Q: What does r2SCAN + spin-orbit coupling give for mobile holes (h⁺) in monoclinic Al4SrO7 in C2/c?
A: The thermoelectric power at 300 K and a carrier density of 1e+18 cm⁻³ is 686 μV K⁻¹, the thermoelectric power at 300 K and a carrier density of 1e+19 cm⁻³ is 488 μV K⁻¹, the thermoelectric power at 300 K and a carrier density of 1e+20 cm⁻³ is 288 μV K⁻¹ and the thermoelectric power at 300 K and a carrier density of 1e+21 cm⁻³ is 74 μV K⁻¹.

Q: What does HSE06 + spin-orbit coupling give for n-type carriers in tetragonal AgCsCl3 in I4/mmm?
A: The thermoelectric power at 300 K and a carrier density of 1e+18 cm⁻³ is -5 μV K⁻¹, the thermoelectric power at 300 K and a carrier density of 1e+19 cm⁻³ is -5 μV K⁻¹, the thermoelectric power at 300 K and a carrier density of 1e+20 cm⁻³ is -5 μV K⁻¹ and the thermoelectric power at 300 K and a carrier density of 1e+21 cm⁻³ is -9 μV K⁻¹.